C₆H₁₀CuN₂O₆S (space group P1̄) by r2SCAN+rVV10 -> energy above hull 202 meV/atom, cohesive energy 4.54 eV/atom, density 1.96 g/cm³
As₄Se₅ (space group P2₁/m), at 3 GPa by r2SCAN+D3(BJ) -> lattice constant a 7.171 Å, lattice constant b 7.835 Å, lattice constant c 8.032 Å, density 5.210 g/cm³, mean distance to the nearest neighbour 2.387 Å, shortest distance from As to its first shell of neighbours 2.378 Å